a CuZn<sub>2</sub>GaTe<sub>4</sub>(110) slab (space group I-42m, tetragonal) was studied in r2SCAN, where its surface energy σ equals 0.34 J m⁻².

a Ca<sub>2</sub>AgSi<sub>3</sub>(010) slab (space group Fmmm, orthorhombic) (half a layer of Ca termination above AgSi<sub>3</sub>) was studied in r2SCAN, where its surface energy σ equals 1.13 J m⁻².

a MnFeB<sub>2</sub>(100) slab (space group P2<sub>1</sub>/m, monoclinic) (FeB termination above MnB) was studied in r2SCAN, where its surface energy σ equals 2.87 J m⁻².

a SiS<sub>2</sub>(110) slab (space group Pna2<sub>1</sub>, orthorhombic) (13.9 Å thick layer) was studied in GAM, where its surface energy σ equals 0.57 J m⁻².

The (101) surface of Ag2SiP2 (space group I-42d) was studied in r2SCAN (remark: perhaps lowered by a distortion), where its surface energy σ equals 0.04 J m⁻².

an ordered K<sub>0.5</sub>Na<sub>0.5</sub>LiMgSiS<sub>4</sub>(012) slab (space group Pca2<sub>1</sub>, orthorhombic) was studied in r2SCAN+rVV10 (remark: perhaps lowered by a distortion), where its surface energy σ equals 0.51 J m⁻².

a TiRu<sub>7</sub>O<sub>16</sub>(100) slab (space group Immm, orthorhombic) was studied in r2SCAN, where its surface energy σ equals 1.11 J m⁻².

Within r2SCAN, the (101) surface of La5BiTi6Sb6O36 (space group C2) (remark: may be polar) is found to have a surface energy σ of 1.28 J m⁻².